Calculated properties

| crystal | space group | functional | remark | magnetic moment [μB/formula unit] |
|---|---|---|---|---|
| C15 Ni<sub>2</sub>Ca | - | r2SCAN | the magnetic order is undecided | 0.4 |
| CuTi<sub>4</sub>O<sub>2</sub> | Cmcm, no. 63 | r2SCAN | - | 0.00 |
| FeCo<sub>2</sub>O<sub>4</sub> | Imma, no. 74 | r2SCAN | - | 2.00 |
| RbCa2InI6 | P21/m | r²SCAN+rVV10 | - | 0.00 |
| Ni<sub>5</sub>Fe<sub>3</sub> | P2/m, no. 10 | PBEsol | another spin order may be lower | 10.64 |
| Co<sub>5</sub>Eu | P6/mmm, no. 191 | r2SCAN | - | 1.53 |
| Ba2GeBr | Pnma | r²SCAN+rVV10 | - | 0.69 |
| Al<sub>10</sub>CdO<sub>16</sub> | R3m, no. 160 | r2SCAN | - | 0.00 |